Pa9O2N14 (P-3) was studied in r2SCAN, where its real part of the dielectric function at 633 nm equals 11 and its imaginary permittivity ε″ at 633 nm equals 0.32.
Within r2SCAN, Ti2Sn (P63/mmc) (remark: may be too low, without LO-TO splitting) is found to have a high-frequency edge of the phonon DOS of 284 cm-1.